DFT results

At the hybrid DFT (HSE06) level, NaAg2Mg2Ga3S8 (space group P-4) shows a calculated direct band gap of 2.99 eV, a calculated band gap including spin-orbit coupling of 2.94 eV, a mass per unit volume of 3.50 g/cm^3 and an energy above the lowest-energy combination of other phases of 21 meV per atom.
According to hybrid DFT (HSE06), rhombohedral LaInBr4 (space group R-3m) has a calculated direct band gap of 3.63 eV and a calculated band gap including spin-orbit coupling of 3.52 eV.
According to r2SCANh, cubic Ba2ZnWO6 (space group Fm-3m) has a calculated direct band gap of 4.40 eV, a calculated band gap including spin-orbit coupling of 4.23 eV, a mass per unit volume of 7.72 g/cm^3 and an energy above the lowest-energy combination of other phases of -18 meV per atom.
At the r2SCAN+rVV10 level, orthorhombic Rb4Nb2OS10 (space group Pca21) shows a calculated direct band gap of 1.80 eV.
At the hybrid DFT (HSE06) level, tetragonal NiInTe2 (space group I-42d) shows a calculated direct band gap of 0.21 eV.
At the hybrid DFT (HSE06) level, CsPd2S3 (space group R-3m) shows a calculated direct band gap of 1.81 eV and a calculated band gap including spin-orbit coupling of 1.76 eV.
According to hybrid DFT (HSE06), trigonal Gd6MnSi2S14 (space group P3) has a calculated direct band gap of 2.59 eV.
According to hybrid DFT (HSE06), BiCd2SbO6 (space group R3) has a calculated direct band gap of 3.60 eV and a calculated band gap including spin-orbit coupling of 3.04 eV.
According to r2SCAN+U, orthorhombic Np3O7F (space group Cmmm) has a calculated direct band gap of 1.18 eV and a calculated band gap including spin-orbit coupling of 0.71 eV.
According to hybrid DFT (HSE06), monoclinic V3(PO4)2 (space group P21/c) has a calculated direct band gap of 3.32 eV.
According to hybrid DFT (HSE06), Cs3EuF7 (space group Cm) has a calculated direct band gap of 0.85 eV.
According to hybrid DFT (HSE06), trigonal Ba3CePu2O9 (space group P-3m1) has a calculated direct band gap of 3.19 eV.
According to hybrid DFT (HSE06), monoclinic C14H10N4O6 (space group P21/c) has a calculated direct band gap of 2.95 eV and a calculated band gap including spin-orbit coupling of 2.80 eV.
According to hybrid DFT (HSE06), cubic K2FeNpO6 (space group Fm-3m) has a calculated direct band gap of 2.43 eV and a calculated band gap including spin-orbit coupling of 2.26 eV.
According to r2SCAN+U, tetragonal LaCeAl2O6 (space group P4/mmm) has a calculated direct band gap of 1.81 eV.
At the hybrid DFT (HSE06) level, orthorhombic LaPr2SmO4Se3 (space group Amm2) (remark: 4f levels left out) shows a calculated direct band gap of 2.29 eV.